Calculated properties

Compound, Space group, Method, Result
Pb3C, Cmme, DFT-PBEsol, volume of the unit cell (16 atoms) 401.1 Å³
AlSe2, #1, r2SCAN+D3(BJ), cell volume V (Z = 2) 147.9 Å³